DFT results

r2SCAN run on RbNa2NbO4 (space group I-42m) finished: cell volume V = 268.0 Å³, number of atoms in the cell = 16
HSE06+D3 run on In2Sb4Se9 (space group P-3c1) finished: conventional cell volume (Z = 2) = 798.9 Å³
PET-OMat-S (machine-learned potential) run on HfZrTa2Nb2 (space group Cm) finished: unit cell volume = 234.9 Å³, number of atoms in the cell = 12, volume per atom = 19.58 Å³
rev-vdW-DF2 run on PdTe2 (space group Pa-3) finished: volume of the unit cell = 293.5 Å³, number of atoms in the cell = 12
r2SCAN+U+rVV10 run on HgMoCl6 (space group P-1) finished: volume of the unit cell = 205.5 Å³, number of formula units Z = 1, volume per atom = 25.69 Å³
PBEsol run on TiMn2B (space group Cmcm) finished: unit cell volume (16 atoms) = 164.6 Å³, volume per atom = 10.29 Å³
PBEsol run on Ti2GaN (space group R-3m) finished: unit cell volume (hexagonal axes, Z = 3) = 152.3 Å³
rMS-RPBEl run on AlAg2InO4 (space group P-3m1) finished: conventional cell volume = 105.5 Å³, number of atoms in the cell = 8
r2SCAN run on Mg3RhZn8 (space group R3m) finished: cell volume V (hexagonal axes) = 541.4 Å³, number of formula units Z = 3
r2SCAN+rVV10 run on NiCoSnS4 (space group Imma) finished: volume of the conventional unit cell (Z = 4) = 513.8 Å³, volume per atom = 18.35 Å³
PBEsol run on KHgSe (space group C2/m) finished: volume of the conventional unit cell (12 atoms) = 362.2 Å³
r2SCAN+U+rVV10 run on Cs4MnCl6 (space group Cc) finished: cell volume (Z = 4) = 1559 Å³
r2SCAN run on YbCu2Al (space group P6_3/mmc) finished: cell volume = 141.8 Å³, number of atoms in the cell = 8, volume per atom = 17.73 Å³
PBE+D3(BJ) run on AgBiSCl2 (space group Cmcm) finished: volume of the conventional unit cell = 473.1 Å³, number of atoms in the cell = 20, volume per atom = 23.66 Å³
PBEsol run on Ag2MnSn (space group Fm-3m) finished: cell volume = 281.3 Å³, number of atoms in the cell = 16
PBE+U run on SrSnTi2O6 (space group P4mm) finished: conventional cell volume = 125.8 Å³, number of formula units Z = 1
r2SCAN+rVV10 run on Am3Bi (space group P6_3/mmc) finished: cell volume = 241.5 Å³, number of formula units Z = 2
r2SCAN run on La2TeS2 (space group Fddd) finished: cell volume (80 atoms) = 2794 Å³, volume per atom = 34.92 Å³
MACE-MPA-0+D3(BJ) (machine-learned potential) run on YHSeS (space group Pm) finished: unit cell volume (8 atoms) = 178.2 Å³
PBEsol run on MgGa2SiAs4 (space group Ama2) finished: conventional cell volume = 742.0 Å³, number of formula units Z = 4, volume per atom = 23.19 Å³
SevenNet-l3i5 (machine-learned potential) run on Y3GaC (space group Pm-3m) finished: unit cell volume (Z = 1) = 115.6 Å³, volume per atom = 23.12 Å³
r2SCAN run on zinc germanate (space group I-42m) finished: unit cell volume (Z = 2) = 183.1 Å³
PBEsol0 run on ZnIn2ZrN4 (space group I-4) finished: volume of the conventional unit cell (16 atoms) = 227.4 Å³
PBEsol run on LiCaLuF6 (space group P3) finished: unit cell volume = 99.87 Å³, number of formula units Z = 1